r2SCAN+rVV10 predicts that orthorhombic Cu2Y5Te2 (space group Cmce) (remark: the magnetic order is undecided) has a total magnetic moment of 0.76 μB/formula unit.
r2SCAN+rVV10 predicts that monoclinic NaSbSe2 (space group P21/c) has a total magnetic moment of 0.00 μB/formula unit.